Computed values

Crystal, Symmetry, System, Theory, Remark, 0–0 transition energy for electron capture starting from charge state -1 [eV], "Lattice reorganization energy λ (e⁻ capture, initial q = -1) [eV]", Mean energy of the phonons coupled to electron capture by a center of charge -1 [meV], Lower limit on the Huang–Rhys factor for electron capture by a center of charge -1, Classical ΔEb for nonradiative electron capture at charge -1 [eV]
Ge1 Mg1 N2, Cm, "magnesium-site vacancy (VMg), site 2a at 0.25 0 0.75", r2SCAN with HSE06 band edges, further charges may be stable, 0.94, 0.58, 67, 8.6, 0.05